Simulation summary

crystal  symmetry  functional  result
PtInGa  P6̄2m  r2SCAN  absorptive part of the interband relative permittivity at 0.5 eV 171; absorptive part of the interband relative permittivity at 0.75 eV 83; absorptive part of the interband relative permittivity at 1 eV 52; absorptive part of the interband relative permittivity at 1.25 eV 34; absorptive part of the interband relative permittivity at 1.5 eV 24; absorptive part of the interband relative permittivity at 2 eV 16
Rb₂SnBr₆  I4/m  r2SCAN+rVV10  energy above the convex hull 0.0 meV/atom; energy of cohesion 2.96 eV atom⁻¹; mass per unit volume 4.30 g cm⁻³; formation energy with SOC -1.395 eV atom⁻¹